DFT results

Task: estimate the r2SCAN result for CaAg2Bi2 (#63).
Answer: unit cell volume (Z = 4) 510.6 Å³

Q: What does PBE+D3(BJ) give for In3GaTe4 (P3m1)?
A: The unit cell volume is 271.8 Å³, the number of formula units Z is 1 and the volume per atom is 33.98 Å³.

Q: What does PBE0 give for P2O5 (#15)?
A: The unit cell volume (Z = 4) is 264.3 Å³.

Q: What does r2SCAN give for ordered Mg0.375Hg0.125Zn0.5Te (#156)?
A: The unit cell volume (16 atoms) is 501.6 Å³.

Task: estimate the r2SCAN result for c-ZrO2.
Answer: unit cell volume (Z = 4) 132.0 Å³

Task: estimate the r2SCAN+rVV10 result for Sc3SiSe2 (C2/c).
Answer: unit cell volume 487.0 Å³ and number of formula units Z 4

Task: estimate the PET-OMat-S+D3(BJ) (machine-learned potential) result for BiSb3Te6 (#160).
Answer: unit cell volume (hexagonal axes, Z = 3) 972.6 Å³ and volume per atom 32.42 Å³

Q: What does r2SCAN give for Ru2WO6 (C2/m)?
A: The unit cell volume (18 atoms) is 187.4 Å³.

Task: estimate the r2SCAN result for ordered Hg0.25Zn0.75Se0.75Te0.25 (#156).
Answer: unit cell volume (8 atoms) 205.4 Å³ and volume per atom 25.68 Å³

Q: What does r2SCAN+rVV10 give for Rb3TaMn2As4 (#8)?
A: The unit cell volume is 580.8 Å³ and the number of formula units Z is 2.

Q: What does PBEsol+D3 give for LiO3Cl (P21/m) (remark: doubtful: it relaxed to a cell whose proportions differ from the given one's by over 8%)?
A: The unit cell volume is 115.6 Å³ and the number of formula units Z is 2.

Q: What does PBEsol give for Sc5AuCu4 (#123)?
A: The unit cell volume (10 atoms) is 170.2 Å³ and the volume per atom is 17.02 Å³.

Q: What does MACE-MPA-0 (machine-learned potential) give for ordered YSc0.5Ga0.5N2 (#166)?
A: The unit cell volume (hexagonal axes, 24 atoms) is 302.3 Å³.

Task: estimate the PBEsol result for ordered Zr0.75Ti0.25O2 (#121).
Answer: unit cell volume 262.9 Å³ and number of atoms in the cell 24

Q: What does r2SCAN give for SrCaFe2O6 (#8)?
A: The unit cell volume is 436.4 Å³ and the number of formula units Z is 4.

Q: What does EAM (force field) give for Fe3Co3PdPt2Ni3 (#6)?
A: The unit cell volume is 142.5 Å³ and the number of atoms in the cell is 12.